Computed values

At the LDA level, TiAl3 (space group P4/mmm) shows a density of states within about 0.2 eV of the Fermi level of 0.731 states/eV per atom and a mean Fermi velocity of 3.897 10⁵ m/s.

According to r2SCAN, a (112)-oriented surface of Y2Ir2Cd intermetallic (space group Immm, No. 71) has a surface energy of 1.22 J/m².

At the r2SCAN level, ordered CsNaTe0.5Se0.5 (space group P4mm, No. 99) shows a density of 3.86 g/cm³, an energy above competing phases of 10 meV/atom and a cohesive energy of 2.66 eV/atom.

According to G0W0 from r2SCAN, before the exciton, KMgBr3 (potassium magnesium bromide) (space group Pm-3m, No. 221) has a calculated band gap by G0W0, before the exciton of 5.87 eV.

At the r2SCAN level, Bi2GeO5 (space group Cmc21, No. 36) shows a density-of-states mass of the electrons of 0.62 mₑ, an electron mass in the lightest direction of 0.41 mₑ, an electron mass in the heaviest direction of 1.55 mₑ, an electrons' distance to the next band at their edge of 1.19 eV, a density-of-states mass of the holes of 2.79 mₑ and a hole mass in the lightest direction of 0.89 mₑ.

At the LDA level, a (11-20)-oriented surface of In2GaP3 (indium gallium phosphide) (space group P3m1, No. 156) (8.1 Å thick film) shows a surface electron affinity of 4.25 eV.

According to LDA, Zn2Pb (space group Fm-3m) has a lowest optical phonon at the zone centre (negative if imaginary) of 100.5 cm⁻¹.

According to DD-r2SCANH with spin-orbit coupling, K3Au3Bi2 intermetallic (space group R-3m, No. 166) has a calculated band gap of 0.85 eV.

At the PBE level, a sheet of WSSe (space group P-3m1, No. 164) (3 ML) (remark: doubtful: it includes the strain energy of another functional's geometry) shows a cleavage energy of -0.14 J/m².

Experiment gives Cs2TiCl6 (Fm-3m) a density of 3.28 g/cm³ (298 K). At the r2SCAN+rVV10 level, cesium titanium(IV) chloride (space group Fm-3m, No. 225) shows a density of 3.34 g/cm³, an energy above competing phases of -73 meV/atom and a cohesive energy of 3.83 eV/atom.

At the r2SCAN+rVV10 level, Zn2AlSbTe2 (space group Imm2) shows a density of 5.19 g/cm³, an energy above competing phases of 17 meV/atom and a cohesive energy of 2.90 eV/atom.

According to r2SCAN, perovskite MnVO3 (space group Pnma) has an energy of formation of -2.35 eV per atom.